Calculated properties

Compound & Space group & Theory & Result \\
\hline
tetragonal HoPd2Ge2 & I4/mmm, No. 139 & DFT-r2SCAN & unsigned quadrupole coupling constant (QCC) of Ge 19.0 MHz; highest Ge NQR frequency 3.17 MHz \\
orthorhombic MnGaSn2S5 & Cmc21, No. 36 & r²SCAN+rVV10 & unsigned quadrupole coupling constant (QCC) of Ga 4.27 MHz; highest Ga NQR frequency 2.20 MHz \\
tetragonal ScCoIrB2 & I-4m2, No. 119 & DFT-r2SCAN & unsigned quadrupole coupling constant (QCC) of Co 25.7 MHz; highest Co NQR frequency 5.50 MHz; Vzz(B) -0.26 ×10²¹ V/m²; unsigned quadrupole coupling constant (QCC) of B 0.258 MHz; highest B NQR frequency 0.134 MHz \\
La2AlSn2 & Immm & DFT-r2SCAN & unsigned quadrupole coupling constant (QCC) of Al 7.03 MHz; highest Al NQR frequency 2.01 MHz; Vzz(Sn) -19.9 ×10²¹ V/m²; asymmetry parameter η of the Sn EFG tensor 0.93 \\
rhombohedral Sr2Pd3Cu & R-3m, No. 166 & DFT-r2SCAN & unsigned quadrupole coupling constant (QCC) of Pd 203 MHz; highest Pd NQR frequency 58.5 MHz; Vzz(Cu) -5.39 ×10²¹ V/m²; asymmetry parameter η of the Cu EFG tensor 0.00; unsigned quadrupole coupling constant (QCC) of Cu 28.7 MHz; highest Cu NQR frequency 14.3 MHz \\
monoclinic Sr6PtAs2N & P21/c, No. 14 & r²SCAN+rVV10 & unsigned quadrupole coupling constant (QCC) of N 0.686 MHz; highest N NQR frequency 0.660 MHz \\
LiTiVO5 & C2/c & DFT-r2SCAN & unsigned quadrupole coupling constant (QCC) of Ti 52.0 MHz; highest Ti NQR frequency 11.0 MHz; Vzz(V) 1.39 ×10²¹ V/m²; asymmetry parameter η of the V EFG tensor 0.54; unsigned quadrupole coupling constant (QCC) of V 1.75 MHz; highest V NQR frequency 0.364 MHz \\
Ti4BiSb & I4mm & DFT-r2SCAN & unsigned quadrupole coupling constant (QCC) of Sb 43.3 MHz; highest Sb NQR frequency 13.0 MHz \\
hexagonal LaMgAg2 & P63/mmc, No. 194 & DFT-r2SCAN & unsigned quadrupole coupling constant (QCC) of Mg 9.32 MHz; highest Mg NQR frequency 2.80 MHz; Vzz(Ag) 4.29 ×10²¹ V/m²; asymmetry parameter η of the Ag EFG tensor 0.00 \\
S-phase MgCuAl2 & - & DFT-r2SCAN & unsigned quadrupole coupling constant (QCC) of Cu 4.74 MHz; highest Cu NQR frequency 2.46 MHz; Vzz(Al) 0.85 ×10²¹ V/m²; asymmetry parameter η of the Al EFG tensor 0.96; unsigned quadrupole coupling constant (QCC) of Al 3.02 MHz; highest Al NQR frequency 0.805 MHz \\
Ti2ZnN & P63/mmc & DFT-r2SCAN & unsigned quadrupole coupling constant (QCC) of Zn 28.7 MHz; highest Zn NQR frequency 8.62 MHz; Vzz(N) -0.08 ×10²¹ V/m²; asymmetry parameter η of the N EFG tensor 0.00; unsigned quadrupole coupling constant (QCC) of N 0.039 MHz; highest N NQR frequency 0.029 MHz \\
orthorhombic K2MnTiS4 & Fddd, No. 70 & r²SCAN+rVV10 & unsigned quadrupole coupling constant (QCC) of Mn 31.6 MHz; highest Mn NQR frequency 9.16 MHz; Vzz(Ti) -2.43 ×10²¹ V/m²; asymmetry parameter η of the Ti EFG tensor 0.45; unsigned quadrupole coupling constant (QCC) of Ti 14.5 MHz; highest Ti NQR frequency 3.05 MHz \\
rhombohedral MgAu12Al6 & R-3, No. 148 & DFT-r2SCAN & unsigned quadrupole coupling constant (QCC) of Al 8.56 MHz; highest Al NQR frequency 2.27 MHz \\
tetragonal MgTi2In2 & P4/mbm, No. 127 & DFT-r2SCAN & unsigned quadrupole coupling constant (QCC) of Ti 28.3 MHz; highest Ti NQR frequency 5.91 MHz; Vzz(In) 3.92 ×10²¹ V/m²; asymmetry parameter η of the In EFG tensor 0.05; unsigned quadrupole coupling constant (QCC) of In 73.2 MHz; highest In NQR frequency 12.2 MHz \\
Cs2TlNiOF5 & I4mm & r²SCAN+U & unsigned quadrupole coupling constant (QCC) of O 13.1 MHz; highest O NQR frequency 3.92 MHz \\
tetragonal FeBON & P4/nmm, No. 129 & DFT-r2SCAN & unsigned quadrupole coupling constant (QCC) of N 0.064 MHz; highest N NQR frequency 0.048 MHz \\